an optimally tuned hybrid with spin-orbit coupling run on SnHf2O6 [Pnnm, No. 58] finished: calculated band gap = 5.6 eV
LDA (VWN) run on ZrNb3C4 [Pmmm] finished: density of states within about 0.2 eV of the Fermi level = 0.366 states/eV per atom
DFT-r2SCAN run on Pm3AgSnS7 [P63] finished: electronic permittivity = 7.11, lowest optical vibration at Γ = 34 cm⁻¹, highest vibration at Γ, with the longitudinal shift = 402 cm⁻¹, mean frequency of the polar vibrations = 130 cm⁻¹
DFT-r2SCAN run on rock-salt ScSb [Fm-3m], at 6 GPa finished: resistivity at 300 K = 13 μΩ cm